| formula | space group | case | theory | remark | result |
|---|---|---|---|---|---|
| LiMnGaF6 | P-31c | - | r2SCAN+U | - | net spin moment 0.00 Bohr magnetons per atom |
| Sc2Co3Zn | P63/mmc | - | r²SCAN | - | atomic volume 14.4 A^3/atom |
| La4Se4I | I4/m | - | r2SCAN+rVV10 | - | calculated electronic band gap 0.00 eV |
| Rh5VZn2 | I4/mmm, no. 139 | - | r²SCAN | - | formation energy per atom -0.40 eV atom⁻¹ |
| CaIr2O6Sr | C2/m, no. 12 | - | HSE | - | density of states within about 0.4 eV of the Fermi energy 0.109 states/eV per atom; spin polarisation in the vicinity of the Fermi level -93.84 %; maximum site-projected spin moment 0.565 μB |
| BCr2Pt6 | Fm-3m, no. 225 | - | r²SCAN | - | imaginary part of the interband dielectric function at 3 eV 14; imaginary part of the interband dielectric function at 5 eV 8.2 |
| La2Co3RuSi4 | P-4m2 | - | r²SCAN | - | ρ × λ (worst axis) 18.2 ×10⁻¹⁶ Ω m²; degree of spin polarization of the current 19 % |
| h-N3W2 | - | substitutional C on the N site (CN) (3-fold site), 1 of 24 replaced | rVV10 | - | density of states within about 0.4 eV of the Fermi energy 0.410 states/eV per atom |
| BeFeGeO4 | R3, no. 146 | - | r2SCAN+U | - | formation energy per atom -2.10 eV atom⁻¹ |
| GaSb (110) [F-43m]/ZnS (110) [F-43m] | - | - | r2SCAN+rVV10 | - | work of separation W_sep 0.378 J/m^2; minimum distance across the interface d_min 2.40 angstrom; interface dipole -0.359 eV |
| Al2CuO4 | I4_1/amd, no. 141 | - | G₀W₀@HSE06 | - | G0W0/HSE06 lowest spin-allowed direct bandgap 4.64 eV; energy separation between spin-up and spin-down conduction band minima from one-shot GW on HSE06 0.00 eV; E_g (G0W0/HSE06) 4.54 eV; valence band edge spin splitting (HSE06+G0W0) 0.00 eV |
| AgF8Ni2Zn | C2/m, no. 12 | at T = 300 K | r2SCAN+U | - | phonon thermal conductivity along the a axis 4.4 W/mK; lattice thermal conductivity along [010] 3.9 W/mK; lattice thermal conductivity along the c axis 5.1 W/mK |
| AlAsTe3 | C2/m | - | HSEsol | - | calculated electronic band gap 0.55 eV |
| Au3NbTe4 | P-43m | Nb vacancy | r2SCAN+rVV10 with HSE06 band edges | further charges may be stable | (+1/-1) transition level above the valence band 0.30 eV; (+1/-1) transition level below the conduction band 1.27 eV; (-1/-2) double acceptor level above the valence band 0.57 eV; (-1/-2) double acceptor level below the conduction band 1.01 eV; (-2/-3) triple acceptor level above the valence band 0.77 eV; (-2/-3) triple acceptor level below the conduction band 0.80 eV |
| CmPt2 | Fd-3m | - | r²SCAN | - | B/G 2.29; longitudinal wave speed c_L 3.84 km/s; transverse sound velocity 2.02 km/s; average sound velocity 2.26 km/s; Debye temperature 251 K; theoretical minimum κ_L 0.61 W/mK |
| Al4AsP3 | Amm2, no. 38 | neutral P on the Al site (PAl) (site 1 of 5), 32-atom simulation cell, with respect to the elemental phases | vdW-DF-C09 | doubtful: it includes the strain energy of another functional's geometry | E_form 2.96 eV |
| Ba3SrO4 | Cmmm | - | MACE-MPA-0 (machine-learned potential) | - | atomic volume 20.8 A^3/atom |
| Br4FeTl | Pnna, no. 52 | - | r2SCAN+U+rVV10 | - | centre of gravity of the occupied Br 4p states with respect to the top of the valence band -1.54 eV |
| Ir2Sc4Si | - | (0001) slab, slab thickness of about 15 Å, indexed in the ordered cell, Sc atoms nearest the surface replaced with Hf | MS-B86bl | - | E_vac − E_F 2.72 eV |
| Fe2Ga | P6_3/mmc, no. 194 | - | r²SCAN | - | ħω_p 5.88 eV; Fermi-surface rms average of v_F 5.12 ×10⁵ m/s; ρ_0 × λ 9.86 ×10⁻¹⁶ Ω m²; lowest Drude plasma frequency 5.16 eV; Drude plasma energy (maximum over directions) 6.21 eV; product of resistivity and electron mean free path along the most favourable axis 9.04 ×10⁻¹⁶ Ω m² |
| Sr3P4 (100) [Fdd2]/PtP2 (100) [Pa-3], fit 2 | - | - | r2SCAN+rVV10 | - | minimum distance across the interface d_min 2.15 angstrom; interface dipole -1.22 eV |
| NpO4Rh | I4_1md, no. 109 | - | r2SCAN+U | - | magnetic moment at the Np site 1.88 μB |
| Bi2MgO6Ti | R3, no. 146 | - | r²SCAN | - | density of states effective mass for electrons 1.3 m_0; effective DOS N_c (T = 300 K) 3.6e+19 cm^-3; energy separation to the next conduction band 0.38 eV; effective mass of holes 3.0 m_0; density of states effective mass of holes 13 m_0; hole effective density of states (Nv) at 300 K 1.2e+21 cm^-3 |
| In0.25Dy0.75TaO4 | P2/c, no. 13 | randomly substituted solid solution | r²SCAN | - | atomic volume 12.3 A^3/atom |